Calculated properties

Within r²SCAN+rVV10, monoclinic BaTaO₂F₃ (P2₁, no. 4) is found to have a unit cell volume (Z = 2) of 205.9 Å³ and a volume per atom of 14.71 Å³.
trigonal TiMoS₂Se₂ (P3m1, no. 156) was studied in LDA, where its cell volume V equals 111.9 Å³ and its number of formula units Z equals 1.